With a learned potential, we obtain for amorphous Sb22S53.8Se24.2 (remark: the network and its density may be an artifact of the potential) a density of 3.771 g/cm³ and a number density of 35.973 atoms/nm³.